DFT results

## FeSn₂TaO₈ in Immm, No. 71
HSE06 hybrid DFT results
remark: not the ground state
magnetic moment: 5.00 μB/formula unit

## Cs₂Pd₃Ir₆Te₁₂ in P3̄1m, No. 162
r2SCAN meta-GGA results
magnetic moment: 0.00 μB/formula unit

## Mn₃PdRh₂Te₃ in Imm2, No. 44
r2SCAN meta-GGA results
magnetic moment: 13.16 μB/formula unit

## Nb₂WB₆ in P6/mmm, No. 191
r2SCAN meta-GGA results
magnetic moment: 0.00 μB/formula unit

## NaTaO3 in R-3
r2SCAN meta-GGA results
magnetic moment: 0.00 μB/formula unit

## LiPt₄Ni₂Pd₂ in Imm2, No. 44
HSE06 hybrid DFT results
remark: another spin order may be lower
magnetic moment: 3.68 μB/formula unit

## MnCoAl in I4mm, No. 107
r2SCAN meta-GGA results
magnetic moment: 5.00 μB/formula unit

## Cr₃O₅ in C2/m, No. 12
r2SCAN+U results
magnetic moment: 0.00 μB/formula unit

## CsAg₂Bi in R3̄m, No. 166
r2SCAN meta-GGA results
magnetic moment: 0.00 μB/formula unit

## Cu₆Ti₂CrF₁₈ in P3̄m1, No. 164
PBE+U results
remark: another spin order may be lower
magnetic moment: 4.00 μB/formula unit

## NaRh₆Zn₄Sn in I4/mmm, No. 139
r2SCAN meta-GGA results
magnetic moment: 0.00 μB/formula unit

## CaPdAl₃ in I4mm, No. 107
r2SCAN meta-GGA results
magnetic moment: 0.00 μB/formula unit

## ReWS3Se in P3m1
DFT-LDA results
magnetic moment: 0.00 μB/formula unit

## Tl₃ReO₆ in P1̄, No. 2
r2SCAN meta-GGA results
magnetic moment: 0.00 μB/formula unit

## EuIr₃Ga₂ in P6/mmm, No. 191
PBE+U results
remark: another spin order may be lower
magnetic moment: 6.93 μB/formula unit

## Na5Ba2LaO6 in Cm
r2SCAN meta-GGA results
magnetic moment: 0.00 μB/formula unit

## Ca₃Ga₂Te₂O₁₂ in I4̄2d, No. 122
r2SCAN meta-GGA results
magnetic moment: 0.00 μB/formula unit

## Ni(NO₃)₂ in R3̄, No. 148
r2SCAN+U+rVV10 results
magnetic moment: 0.00 μB/formula unit

## K₄MgGa₅ in Imm2, No. 44
r2SCAN meta-GGA results
magnetic moment: 0.00 μB/formula unit

## CuZrTiO₅ in P2₁2₁2₁, No. 19
r2SCAN meta-GGA results
magnetic moment: 0.00 μB/formula unit

## Bi₂(SeO₃)₂(SeO₄) in C2/c, No. 15
r2SCAN meta-GGA results
magnetic moment: 0.00 μB/formula unit

## MnSbO₂I in P2₁/m, No. 11
HSE06 hybrid DFT results
remark: not the ground state
magnetic moment: 5.0 μB/formula unit

## Mn₆OsIr₆ in I4/mmm, No. 139
r2SCAN meta-GGA results
magnetic moment: 0.00 μB/formula unit

## Ba₄Sr₃Mg in P4/mmm, No. 123
r2SCAN meta-GGA results
remark: the magnetic order is undecided
magnetic moment: 0.2 μB/formula unit